Simulation summary

1. amorphous Sn0.9Al0.1O1.95 on GaN: DFT-r2SCAN (remark: a learned potential made the glass) insulator density 5.776 g/cm³, insulator's optical permittivity 3.879
2. Si covered by a-Be$_{0.8}$Al$_{0.2}$O$_{1.1}$: DFT-r2SCAN (remark: a learned potential made the glass; this method failed its lab check) insulator density 2.464 g/cm³, insulator's optical permittivity 2.612
3. GaN covered by a-Hf$_{0.5}$Sc$_{0.5}$O$_{1.27}$N$_{0.32}$: DFT-r2SCAN (remark: a learned potential made the glass) insulator density 6.715 g/cm³, insulator's optical permittivity 4.624
4. GaN covered by a-Si$_2$Ta$_2$O$_9$: DFT-r2SCAN (remark: a learned potential made the glass) insulator density 4.570 g/cm³, insulator's optical permittivity 2.940